Simulation summary

monoclinic BaAl<sub>4</sub>Se<sub>7</sub> (space group Pc) by vdW-DF2 -> unit-cell volume (24 atoms) 694.3 Å³